RhPdAuSn (Pmmm) / r²SCAN / intraband plasma frequency: 2.55 eV / root-mean-square Fermi velocity: 3.60 ×10⁵ m/s / ρ·λ: 30.3 ×10⁻¹⁶ Ω m² / lowest free-carrier plasma energy: 2.20 eV / largest principal plasma frequency: 2.74 eV / ρ_0λ along the best axis: 28.7 ×10⁻¹⁶ Ω m²